{"compound": "InSn₂", "space_group": "I4/mmm, no. 139", "method": "HSE06", "remark": "doubtful: it relaxed to a cell whose proportions differ from the given one's by over 8%", "unit cell volume (Z = 2) [Å³]": 162.8}
{"compound": "cubic barium difluoride", "space_group": "Fm3̄m, no. 225", "method": "PET-MAD-S 1.6 (machine-learned potential)", "unit-cell volume (12 atoms) [Å³]": 237.3}
{"compound": "ZrInSb₂", "space_group": "Amm2, no. 38", "method": "PET-OMat-S (machine-learned potential)", "unit cell volume [Å³]": 203.1, "number of atoms in the cell": 8, "volume per atom [Å³]": 25.39}
{"compound": "La₄N₃H₂F", "space_group": "P2/m, no. 10", "method": "PET-MAD-S 1.6 (machine-learned potential)", "unit cell volume (10 atoms) [Å³]": 171.1}
{"compound": "MgCdSSe", "space_group": "R3m", "method": "PBEsol+D3", "cell volume V (hexagonal axes) [Å³]": 294.6, "number of formula units Z": 3}
{"compound": "V₆Ni₁₆Si₇ G-phase", "method": "r2SCAN", "unit cell volume (Z = 4) [Å³]": 1329}
{"compound": "LuGG (Lu₃Ga₅O₁₂)", "space_group": "Ia3̄d, no. 230", "method": "r2SCAN+rVV10", "volume of the conventional unit cell (Z = 8) [Å³]": 1787}
{"compound": "W₃In", "space_group": "Pm3̄n, no. 223", "method": "HSE12s", "volume of the unit cell [Å³]": 131.7, "number of formula units Z": 2, "volume per atom [Å³]": 16.46}
{"compound": "Fe3Co2", "space_group": "R-3m", "method": "r2SCAN", "unit cell volume (hexagonal axes, 30 atoms) [Å³]": 342.0}
{"compound": "Hf₄ZrTiN₄O₆", "space_group": "Cm, no. 8", "method": "PET-MAD-S 1.6 (machine-learned potential)", "volume of the conventional unit cell [Å³]": 437.2, "number of formula units Z": 2}
{"compound": "Sc₂Ti₄O₁₁", "space_group": "C2/m, no. 12", "method": "SevenNet-0+D3(BJ) (machine-learned potential)", "unit-cell volume (34 atoms) [Å³]": 403.6}
{"compound": "CdBiO2Cl", "space_group": "P21/m", "method": "PBE+D3", "volume of the unit cell (Z = 2) [Å³]": 197.0}
{"compound": "Mg2Cd4Te3Se3", "space_group": "P1", "method": "PET-OMat-S (machine-learned potential)", "unit-cell volume [Å³]": 385.2, "number of atoms in the cell": 12}
{"compound": "RuTaO₅", "space_group": "Cc, no. 9", "method": "HSE06", "unit-cell volume (28 atoms) [Å³]": 317.2}
{"compound": "Zr2PdAu3Al2", "space_group": "P3m1", "method": "r2SCAN", "cell volume [Å³]": 144.9, "number of formula units Z": 1}
{"compound": "Mo₆AlSi", "space_group": "Pm3̄, no. 200", "method": "TM", "conventional cell volume [Å³]": 118.5, "number of atoms in the cell": 8, "volume per atom [Å³]": 14.81}
{"compound": "Sc₄RhCo₂Hg", "space_group": "R3̄m, no. 166", "method": "PET-OMat-S (machine-learned potential)", "unit cell volume (hexagonal axes, Z = 3) [Å³]": 418.1}
{"compound": "Au₂NiAg", "space_group": "F4̄3m, no. 216", "method": "LDA", "unit-cell volume [Å³]": 239.8, "number of formula units Z": 4, "volume per atom [Å³]": 14.99}
{"compound": "YLuVAsO₈", "space_group": "I4̄m2, no. 119", "method": "SevenNet-l3i5 (machine-learned potential)", "unit cell volume (Z = 2) [Å³]": 320.8}
{"compound": "Ba₆SiGeO₂", "space_group": "I4̄2m, no. 121", "method": "PBEsol", "unit cell volume [Å³]": 597.3, "number of formula units Z": 2}
{"compound": "LaPd₆Si₃", "space_group": "P2₁/c, no. 14", "method": "r2SCAN", "conventional cell volume [Å³]": 662.4, "number of formula units Z": 4}
{"compound": "Pt4NiCo5", "space_group": "Cmmm", "method": "PET-OMat-S (machine-learned potential)", "cell volume [Å³]": 258.8, "number of atoms in the cell": 20}
{"compound": "Ti₆Ga₂N", "space_group": "P3̄m1, no. 164", "method": "r2SCAN", "unit-cell volume (9 atoms) [Å³]": 132.7, "volume per atom [Å³]": 14.75}
{"compound": "Ga₅PAs₄", "space_group": "I4̄m2, no. 119", "method": "AM05", "volume of the unit cell (20 atoms) [Å³]": 444.8, "volume per atom [Å³]": 22.24}
{"compound": "CuTa2Se5", "space_group": "Cmcm", "method": "r2SCAN+rVV10", "volume of the conventional unit cell (32 atoms) [Å³]": 721.9}
{"compound": "BNbC₂", "space_group": "R3m, no. 160", "method": "MACE-MPA-0 (machine-learned potential)", "remark": "doubtful: it relaxed to a cell whose proportions differ from the given one's by over 8%", "conventional cell volume (hexagonal axes, 12 atoms) [Å³]": 117.2}
{"compound": "B2 PdAl", "space_group": "Pm-3m", "method": "PBEsol", "unit cell volume (2 atoms) [Å³]": 28.57, "volume per atom [Å³]": 14.28}
{"compound": "Cd2Be2S3Se", "space_group": "R3m", "method": "r2SCAN+rVV10", "unit cell volume (hexagonal axes) [Å³]": 483.0, "number of atoms in the cell": 24}
{"compound": "lead zirconium oxide (PbZrO₃)", "space_group": "I4/m, no. 87", "method": "PBE", "cell volume [Å³]": 714.5, "number of formula units Z": 8, "volume per atom [Å³]": 17.86}
{"compound": "LuAl₂Si₂", "space_group": "P3̄m1, no. 164", "method": "r2SCAN+SOC", "cell volume V (5 atoms) [Å³]": 95.90, "volume per atom [Å³]": 19.18}
{"compound": "MgCd3SeTe3", "space_group": "Amm2", "method": "PET-OMat-S (machine-learned potential)", "unit cell volume (16 atoms) [Å³]": 547.3}
{"compound": "AgBa2O3", "space_group": "Immm", "method": "r2SCAN", "cell volume (12 atoms) [Å³]": 218.2}